Computed values

At the r2SCAN+rVV10 level, Ba2SbAs2 (space group P4/mbm, no. 127) shows an As–As nearest-neighbor distance of 2.50 Å, a nearest-neighbour Sb–As distance of 3.24 Å and a nearest-neighbour Ba–As distance of 3.34 Å.
At the r²SCAN level, a (311)-oriented R-niobium pentoxide surface (space group C2/m, no. 12) (half a plane of O termination above half a plane of Nb, half a plane of O and O) shows a surface energy of 0.62 J/m^2.